Measurements on MnNiSi (hexagonal Ni2In type, P63/mmc) at ambient pressure find a = 4.04, c = 5.38 Å (1273 K). When Ni2In-type MnNiSi (under an applied pressure of 1.5 GPa) is calculated with PBEsol, the lattice constant a is 3.898 angstrom, the lattice parameter c is 5.028 angstrom, the calculated density is 7.112 g/cm^3, the ⟨dNN⟩ is 2.339 angstrom, the shortest Ni–neighbor distance in the first coordination shell is 2.251 angstrom and the maximum first-shell bond length around nickel is 2.578 angstrom.

When AlB2-type HfB2 [P6/mmm] is calculated with TM, the D(E) averaged from about 0.4 eV below to about 0.4 eV above EF is 0.096 states/eV per atom.

When BiHP4O12 [P-1] is calculated with r2SCAN, the ΔE_hull is 0.0 meV atom⁻¹, the cohesive energy Ec is 5.00 eV per atom, the calculated density is 3.81 g/cm^3 and the energy of formation including the spin-orbit interaction is -2.061 eV per atom.

We ran r2SCAN on Ba2Au3In [Fmmm] and found that its plasma frequency is 3.36 eV, its √⟨v_F²⟩ is 4.32 ×10⁵ m/s, its bulk resistivity × electron mean free path is 21.4 ×10⁻¹⁶ Ω m², its lowest plasma frequency ωp is 2.69 eV, its largest principal plasma frequency is 3.87 eV and its ρ × λ (best axis) is 17.5 ×10⁻¹⁶ Ω m².

We ran r2SCAN+rVV10 on V2CTe2 [R-3m] and found that its EFG Vzz (V) is 0.59 ×10²¹ V/m², its EFG asymmetry (V) is 0.00, its magnitude of the V quadrupole coupling constant is 0.740 MHz, its max. NQR freq. (V) is 0.159 MHz, its EFG Vzz (C) is 0.29 ×10²¹ V/m² and its EFG asymmetry (C) is 0.00.

When a BaSrSeS(10-11) slab [R3m] (terminated by half a layer of Se over Ba, from the bulk band edges) is calculated with r2SCAN+rVV10, the surface ionization energy is 5.05 eV.

We ran r2SCAN on a CsSnBi(041) slab [Cmc21] (remark: may be polar) and found that its γ_surf is 0.31 J/m2.

We ran r2SCAN with HSE06 band edges on substitutional Cu on the Zn site (CuZn) in Zn3P2S8 [P-4n2] (Wyck. 2a, frac. coords. 0 0 0) (remark: further charges may be stable) and found that its number of unpaired electrons in the 0 charge state is 1 and its number of unpaired electrons in the -1 charge state is 0.00.

We ran r2SCAN+U on Ni2InGaO5 [P63/mmc] and found that its magnetization M is 0.00 μ_B/atom.

When SrPdP6 [C2/m] is calculated with r2SCAN+SOC, the energy separation of the spin-split valence bands is 0.00 meV, the k-linear spin-splitting coefficient of the valence band is 0.00 eV Å, the conduction-band spin splitting Δc is 0.00 meV and the conduction-band spin-splitting coefficient α is 0.00 eV Å.

When ZrTa6C3S6 [C2/m] is calculated with r2SCAN, the average atomic basin volume of zirconium from Bader analysis is 13.2 Å³, the average atomic basin volume of tantalum from Bader analysis is 11.8 Å³, the average atomic basin volume of carbon from Bader analysis is 11.7 Å³ and the average atomic basin volume of sulfur from Bader analysis is 22.8 Å³.

When GdRh2Si2 [I4/mmm] is calculated with r2SCAN, the formation energy is -1.17 eV per atom.